AlSr4Sb4 (space group P42/nmc, no. 137)
functional: r2SCAN+rVV10
volume-normalized absorption cross section of a small nanosphere in water (400–700 nm): 8.6 μm²/μm³
volume-normalized absorption cross section of a small nanosphere in water (700–1350 nm): 5.4 μm²/μm³

YIrB (space group P-6m2)
functional: r²SCAN
volume-normalized absorption cross section of a small nanosphere in water (400–700 nm): 16 μm²/μm³
volume-normalized absorption cross section of a small nanosphere in water (700–1350 nm): 7.7 μm²/μm³

Zr2N (space group I41/amd, no. 141)
functional: r²SCAN
volume-normalized absorption cross section of a small nanosphere in water (400–700 nm): 17 μm²/μm³
volume-normalized absorption cross section of a small nanosphere in water (700–1350 nm): 4.9 μm²/μm³

Ga2Cu4La3 (space group C2/m, no. 12)
functional: r²SCAN
volume-normalized absorption cross section of a small nanosphere in water (400–700 nm): 22 μm²/μm³
volume-normalized absorption cross section of a small nanosphere in water (700–1350 nm): 5.2 μm²/μm³